Simulation summary

r²SCAN predicts that AlPtSr2 (No. 38) has a mean Bader basin volume (Sr) of 22.9 Å³, a mean Bader basin volume (Pt) of 46.2 Å³ and a mean Bader basin volume (Al) of 27.9 Å³.

r²SCAN+rVV10 predicts that Ag2CsNaPo2 (No. 164) has a mean Bader basin volume (Cs) of 41.0 Å³, a mean Bader basin volume (Na) of 9.4 Å³, a mean Bader basin volume (Ag) of 26.3 Å³ and a mean Bader basin volume (Po) of 45.0 Å³.

r²SCAN+rVV10 predicts that Hf2Te3 (P-1) has a mean Bader basin volume (Hf) of 15.7 Å³ and a mean Bader basin volume (Te) of 35.4 Å³.

r²SCAN predicts that F6GeZn (No. 148) has a mean Bader basin volume (Zn) of 8.4 Å³, a mean Bader basin volume (Ge) of 5.4 Å³ and a mean Bader basin volume (F) of 13.4 Å³.

r²SCAN predicts that Mn5Rh6Si (No. 71) has a mean Bader basin volume (Mn) of 10.3 Å³, a mean Bader basin volume (Rh) of 17.0 Å³ and a mean Bader basin volume (Si) of 10.7 Å³.

r²SCAN+rVV10 predicts that CeCsP2S6 (No. 14) has a mean Bader basin volume (Cs) of 37.4 Å³, a mean Bader basin volume (Ce) of 20.3 Å³, a mean Bader basin volume (P) of 10.6 Å³ and a mean Bader basin volume (S) of 29.6 Å³.

r²SCAN predicts that Cl5CuNaSc (No. 15) has a mean Bader basin volume (Na) of 11.0 Å³, a mean Bader basin volume (Cu) of 14.4 Å³, a mean Bader basin volume (Sc) of 9.8 Å³ and a mean Bader basin volume (Cl) of 31.4 Å³.

r²SCAN+rVV10 predicts that CdFKSe (No. 186) has a mean Bader basin volume (K) of 20.7 Å³, a mean Bader basin volume (Cd) of 21.5 Å³, a mean Bader basin volume (Se) of 36.7 Å³ and a mean Bader basin volume (F) of 18.3 Å³.

r²SCAN gives LiNaSe4Ta2 (No. 164) a mean Bader basin volume (Na) of 9.0 Å³, a mean Bader basin volume (Li) of 3.6 Å³, a mean Bader basin volume (Ta) of 15.1 Å³ and a mean Bader basin volume (Se) of 27.5 Å³.

r²SCAN predicts that BGa2Rh6 (No. 225) has a mean Bader basin volume (Rh) of 15.2 Å³, a mean Bader basin volume (Ga) of 11.7 Å³ and a mean Bader basin volume (B) of 5.1 Å³.

r²SCAN predicts that Y4GaPS2 (P2/m) has a mean Bader basin volume (Y) of 15.7 Å³, a mean Bader basin volume (Ga) of 32.2 Å³, a mean Bader basin volume (P) of 30.7 Å³ and a mean Bader basin volume (S) of 28.5 Å³.

r²SCAN+rVV10 gives CeRb3Se8Y3 (No. 166) a mean Bader basin volume (Rb) of 28.9 Å³, a mean Bader basin volume (Ce) of 19.4 Å³, a mean Bader basin volume (Y) of 15.3 Å³ and a mean Bader basin volume (Se) of 39.3 Å³.

r²SCAN+U+rVV10 gives CdCl6NiRb (No. 5) a mean Bader basin volume (Rb) of 28.6 Å³, a mean Bader basin volume (Cd) of 16.0 Å³, a mean Bader basin volume (Ni) of 9.3 Å³ and a mean Bader basin volume (Cl) of 30.5 Å³.

r²SCAN gives Ca2NF (R3m) a mean Bader basin volume (Ca) of 13.2 Å³, a mean Bader basin volume (N) of 18.7 Å³ and a mean Bader basin volume (F) of 17.4 Å³.

r²SCAN gives Pd5Pt2Ti5 (No. 12) a mean Bader basin volume (Ti) of 10.8 Å³, a mean Bader basin volume (Pd) of 18.1 Å³ and a mean Bader basin volume (Pt) of 20.0 Å³.

r²SCAN+rVV10 gives CdMgTe2 (No. 115) a mean Bader basin volume (Mg) of 7.6 Å³, a mean Bader basin volume (Cd) of 24.5 Å³ and a mean Bader basin volume (Te) of 51.9 Å³.

r²SCAN predicts that Bi2O3 (Pbcn) has a mean Bader basin volume (Bi) of 22.5 Å³ and a mean Bader basin volume (O) of 14.4 Å³.

r²SCAN gives Al4CaPt (No. 51) a mean Bader basin volume (Ca) of 14.0 Å³, a mean Bader basin volume (Pt) of 39.7 Å³ and a mean Bader basin volume (Al) of 14.6 Å³.

r²SCAN gives IrRh2Sc3 (No. 164) a mean Bader basin volume (Sc) of 9.9 Å³, a mean Bader basin volume (Rh) of 22.2 Å³ and a mean Bader basin volume (Ir) of 25.4 Å³.

r²SCAN predicts that O4RhV (No. 65) has a mean Bader basin volume (Rh) of 10.7 Å³, a mean Bader basin volume (V) of 6.6 Å³ and a mean Bader basin volume (O) of 10.7 Å³.

r²SCAN gives Au2Ga2La (No. 139) a mean Bader basin volume (La) of 22.7 Å³, a mean Bader basin volume (Au) of 25.6 Å³ and a mean Bader basin volume (Ga) of 15.8 Å³.

r²SCAN+rVV10 predicts that RbTl3Pa2Se6 (C2/m) has a mean Bader basin volume (Rb) of 26.9 Å³, a mean Bader basin volume (Tl) of 32.9 Å³, a mean Bader basin volume (Pa) of 22.1 Å³ and a mean Bader basin volume (Se) of 35.2 Å³.

r²SCAN gives OZr2 (No. 162) a mean Bader basin volume (Zr) of 18.6 Å³ and a mean Bader basin volume (O) of 10.5 Å³.

r²SCAN predicts that LaNi2Y3 (No. 12) has a mean Bader basin volume (La) of 29.6 Å³, a mean Bader basin volume (Y) of 26.6 Å³ and a mean Bader basin volume (Ni) of 24.0 Å³.